Simulation summary

crystal; space group; functional; result
PuB12; #225; DFT-PBEsol; "unit cell volume (52 atoms) 408.0 Å³; volume per atom 7.846 Å³"
α-HGaO2; #62; DFT-PBEsol; "unit cell volume 130.4 Å³; number of formula units Z 4; volume per atom 8.151 Å³"